Calculated properties

[r²SCAN] Nb7As4 in C2/m, #12: elastic stiffness C46 = 16.9 GPa
[HSE06] SnPO3F in P21/c, #14, H at an interstitial site (H_i): (+/−) level relative to the valence band maximum = 2.17 eV, (+/−) level's depth below the conduction band minimum = 2.29 eV
[r²SCAN] Ca2NBr in R-3m, #166, at a temperature of 300 K: a-axis lattice thermal conductivity of a single 100 nm grain = 5.1 W/(m K), single-grain lattice thermal conductivity κl (b axis, 100 nm grain) = 5.1 W/(m K), lattice thermal conductivity κL of an individual 100 nm crystallite along the c axis = 2.2 W/(m K)
[PET-OMat-S (machine-learned potential)] CaMnOS in Cmc21 (remark: not the ground state): volume = 19.1 Å³ per atom
[r²SCAN+rVV10 with HSE06 band edges] InGaP2(112) [zincblende (110)] covered by CdZnTe2(100) [zincblende (110)]: VBM of CdZnTe2 relative to InGaP2 = -0.295 eV, CBM of CdZnTe2 relative to InGaP2 = -0.546 eV
[r²SCAN] Nd2Ru2Al2B in I4/mmm: density = 6.73 g cm⁻³, formation energy with respect to competing phases = -3 meV per atom, D(EF) = 0.50 per eV per atom
[r²SCAN+rVV10] Ta18.7Al5.7Zr5.7Ba1.6O68.3 glass (remark: a learned potential made the glass): density = 6.60 g cm⁻³
[r²SCAN] CdHg3TeSe3 in Cm, #8: volume = 30.8 Å³ per atom
[r²SCAN+U] double perovskite Ba2NiWO6 (111) surface, terminated by a half layer of Ni over BaO3: perpendicular relaxation of the outermost nickel atoms away from the slab's central plane = -0.56 angstrom
[MACE-MPA-0 (machine-learned potential)] Ir2CoNi in I-4m2, #119: ΔHf = 0.02 eV per atom
[r²SCAN] La3Zn9Ga2 in Immm: spectral width of the indefinite-permittivity range = 0.00 eV, average interband ε₂ between 800 and 2500 nm = 50
[HSE06 with spin–orbit coupling] Ag2CdSiTeSe3 in Cm, #8, electrons in the conduction band: Seebeck coefficient S at T = 900 K and doping concentration 1e+18 cm⁻³ = -390 uV/K, Seebeck coefficient S at T = 900 K and doping concentration 1e+19 cm⁻³ = -204 uV/K, Seebeck coefficient S at T = 900 K and doping concentration 1e+20 cm⁻³ = -80 uV/K